Calculated properties

According to HSE, fluorine incorporated on the nitrogen sublattice adjacent to beryllium incorporated on the gallium sublattice (FN–BeGa) in wurtzite gallium mononitride (remark: shallow levels aren't counted) has an upper limit of the stable charge-state range of 1 e and a lowest stable charge state q<sub>min</sub> of -1 e.